DFT results

According to r²SCAN, Ag<sub>2</sub>SrGeSe<sub>4</sub> (space group I-4) has a total magnetic moment of 0.00 μB per formula unit. According to r²SCAN, Rh3Cu2Ag2 (space group I4mm) has a total magnetic moment of 0.38 μB per formula unit. According to r2SCAN+U, CdNi<sub>3</sub>O<sub>6</sub> (cadmium nickel oxide) (space group R3) has a total magnetic moment of 2.0 μB per formula unit. According to r²SCAN, BaZn(CO3)2 (space group R-3c) has a total magnetic moment of 0.00 μB per formula unit. At the r²SCAN level, SrLa3Al6Th4Si6O10 (space group R3m) shows a total magnetic moment of 0.00 μB per formula unit. According to r²SCAN, CaZn<sub>2</sub>Ge<sub>2</sub> (calcium zinc germanide) (space group I4/mmm) has a total magnetic moment of 0.00 μB per formula unit. According to r²SCAN, Zn<sub>8</sub>Se<sub>7</sub>S (space group F-43m) has a total magnetic moment of 0.00 μB per formula unit. At the r2SCAN+rVV10 level, In<sub>2</sub>Po<sub>2</sub>Te (space group Cc) shows a total magnetic moment of 0.00 μB per formula unit. According to r²SCAN, Li<sub>2</sub>AgAs (lithium silver arsenide) (space group P6<sub>3</sub>/mmc) has a total magnetic moment of 0.00 μB per formula unit. According to GGA-PBEsol, Hf<sub>3</sub>V<sub>2</sub>N<sub>5</sub> (hafnium vanadium nitride) (space group Immm) (remark: doubtful) has a total magnetic moment of 0.49 μB per formula unit. At the r2SCAN+rVV10 level, ScSnO<sub>4</sub>B (space group Pnma) shows a total magnetic moment of 0.00 μB per formula unit. According to r2SCAN+U, Cu<sub>3</sub>MgCo<sub>8</sub>O<sub>16</sub> (copper magnesium cobalt oxide) (space group C222) has a total magnetic moment of 0.00 μB per formula unit.